DFT results

Q: What does r²SCAN give for beta-Ti3Au?
A: The reflectance (450 nm) is 50 %, the reflectance (550 nm) is 61 %, the reflectance (633 nm) is 71 % and the reflectance (650 nm) is 71 %.

Q: What does r2SCAN+rVV10 give for the (110) surface of Ba7SrPd3 (Cm) (ending in 2 Ba over 2 Ba and 2 Pd)?
A: The work function is 2.44 eV.